| compound | space group | method | density of states within about 0.4 eV of the Fermi level [states/eV per atom] |
|---|---|---|---|
| tetragonal AgAu intermetallic | P4/mmm | WC | 0.262 |